Computed values

With r2SCAN, we obtain for InAl2As3 (Cc) a magnetic moment per atom of 0.00 μB/atom. Calculations on orthorhombic B2NiTa (Pnma, orthorhombic) with r2SCAN yield a B_0 of 302 GPa. Calculations on KNpF5 (C2/c) with r2SCAN yield a m*_DOS (electrons) of 41 m₀, a N_C (300 K) of 6.5e+21 per cm³, an energy difference from the first conduction band to the next with the same spin of 0.06 eV, a density of states effective mass of holes of 38 m₀, an effective DOS N_v (T = 300 K) of 5.8e+21 per cm³ and a splitting between the top valence band and the next same-spin band of 0.19 eV. Calculations on spinel Al5CuS8 with r2SCAN yield an elastic stiffness C11 of 138 GPa, an elastic stiffness C12 of 77.8 GPa and an elastic stiffness C44 of 72.1 GPa. Calculations on tetragonal Al3Fe (P4_2/mnm, tetragonal) with r2SCAN yield a density ρ of 3.73 g/cm^3, an energy relative to competing phases of 19 meV/atom and a cohesion energy of 4.07 eV atom⁻¹. When Al3Fe (C2/m) is measured, the density is 3.896 g/cm³. Calculations on Si0.5Al0.36Ti0.14O1.82 glass with r2SCAN+rVV10 (remark: a learned potential made the glass) yield a harmonic lattice specific heat C_V at 500 K of 0.955 kJ/(kg K) and a harmonic lattice specific heat C_V at 600 K of 1.01 kJ/(kg K). With HSE06, we obtain for tetragonal BaFeGdNiO5 (P4mm, tetragonal) a highest Gd on-site moment magnitude within atom-centered spheres of 6.90 Bohr magnetons, a highest Fe on-site moment magnitude within atom-centered spheres of 3.76 Bohr magnetons, a highest Ni on-site moment magnitude within atom-centered spheres of 1.60 Bohr magnetons and a highest O on-site moment magnitude within atom-centered spheres of 0.16 Bohr magnetons. Calculations on tetragonal Ge2NdRu2 (I4/mmm, tetragonal) with r2SCAN yield an enthalpy of formation of -0.73 eV atom⁻¹. With r2SCAN, we obtain for the 99Ru Mössbauer spectrum of monoclinic Ge2NRu2Sr2 (C2/m, monoclinic) a Ru isomer shift relative to Ru metal of -0.21 mm/s, a nuclear quadrupole coupling constant of ruthenium of 0.12 mm/s, a V_zz(Ru) of 1.55 ×10²¹ V/m² and an EFG asymmetry parameter η at the Ru site of 0.50. With r2SCAN+rVV10, we obtain for rhombohedral Na4S8U3 (R-3m, rhombohedral) a ΔE_hull of 75 meV/atom, a cohesion energy of 4.78 eV atom⁻¹, a density ρ of 4.50 g/cm^3 and a formation enthalpy with spin-orbit coupling of -1.643 eV atom⁻¹. With r2SCAN + spin-orbit coupling, we obtain for orthorhombic CaCuSSe2Y (Cmcm, orthorhombic) an intrinsic σ/τ at 600 K of 1.4e-05 ×10¹⁸ per Ω m s and an intrinsic σ/τ at 900 K of 0.0020 ×10¹⁸ per Ω m s. Calculations on monoclinic Mn2Na3PuSe6 (C2/m, monoclinic) with r2SCAN yield a volume of 23.3 Å3/atom. With r2SCAN, we obtain for trigonal AsIrMgO6 (P-31c, trigonal) a shear modulus G of 76.9 GPa, a Young's modulus (Y) of 196 GPa, a Poisson's coefficient ν of 0.28, a density ρ of 6.79 g/cm^3, a bulk modulus B of 132 GPa and an elastic anisotropy (universal index) of 0.53. Calculations on cubic AlFeTa6 (Pm-3, cubic) with r2SCAN yield a magnitude of the Fe spin magnetic moment with spin-orbit coupling of 2.24 Bohr magnetons. Calculations on monoclinic Nb2V9 (C2/m, monoclinic) (at 6 GPa) with r2SCAN yield a density of states within about 0.4 eV of the Fermi energy of 1.485 states/eV per atom. Calculations on Au(111) (Fm-3m) on ZnSiN2(120) (Pna2_1) with r2SCAN+rVV10 with HSE06 band edges (remark: this method failed a lab check: a barrier's change between two metals on one substrate) yield an electron injection barrier of 2.71 eV and a hole injection barrier of 2.17 eV.